Computed values

At the r²SCAN level, NiRbCsH₄ in I4̄m2 (cell parameters taken from CsRbPdH₄) shows an electron effective mass of 0.66 mₑ.
According to HSE06, ilmenite CdSnO3 in R-3 has an electron effective mass of 0.22 mₑ.
According to GFN1-xTB (tight binding), B7NP6 in I-4m2 (-1.5% biaxial strain in the (001) plane) has an electron effective mass of 0.75 mₑ.
At the r2SCAN+rVV10 level, SnBaSiSe₄ in P2₁/m shows an electron effective mass of 0.45 mₑ.
According to r²SCAN, Pu₃YCs₂O₁₂ in C2/m has an electron effective mass of 5.30 mₑ.
At the r2SCAN+rVV10 level, YCe₂Cs₃Se₆ in C2/m shows an electron effective mass of 0.81 mₑ.
At the LDA level, MgCaRb₂As₂ in P4̄m2 shows an electron effective mass of 0.15 mₑ.
At the r²SCAN level, Ga₂FeS₄ in I4̄2m shows an electron effective mass of 1.20 mₑ.
According to rev-vdW-DF2, H₆SeSBr₂ in R3m (+1% equibiaxial strain in (0001)) has an electron effective mass of 0.52 mₑ.
According to r2SCAN+rVV10, SiP in C2/m has an electron effective mass of 0.51 mₑ.
At the r²SCAN level, TiKO₆I in P312 shows an electron effective mass of 0.87 mₑ.
At the r2SCAN+rVV10 level, Ce₂TlNaTe₄ in P2/m shows an electron effective mass of 21.00 mₑ.
According to MGGAC, RbNaTeSe in P3m1 has an electron effective mass of 0.23 mₑ.
At the r2SCAN+rVV10 level, Sc₂NaRbCl₈ in R3̄ shows an electron effective mass of 20.00 mₑ.
According to r²SCAN, TcCrPbO₆ in P312 has an electron effective mass of 3.30 mₑ.
According to r2SCAN+D4, SrLuAgS3 in Cmcm has an electron effective mass of 0.64 mₑ.
According to HSE06, CaNa₂Ge in Fm3̄m (remark: doubtful: the gap is so narrow that the bands may be inverted) has an electron effective mass of 0.02 mₑ.
According to r2SCAN+rVV10, Ac₅NaS₈ in I4̄ has an electron effective mass of 0.70 mₑ.
According to r2SCAN+U+rVV10, Rb2Mn3Br8 in R-3m has an electron effective mass of 0.36 mₑ.
According to r²SCAN, TlYC₂O₆ in C2/c has an electron effective mass of 1.80 mₑ.
At the r2SCAN+rVV10 level, CrKP₂SeS₆ in C2 shows an electron effective mass of 4.60 mₑ.
According to HSEsol, AlNaSe₂S in Cm has an electron effective mass of 0.11 mₑ.
At the vdW-DF2 level, Zn₄CdS₃Se₂ in R3m shows an electron effective mass of 0.09 mₑ.
According to r2SCAN+U, FeVP₂O₈F₂ in P1̄ has an electron effective mass of 4.00 mₑ.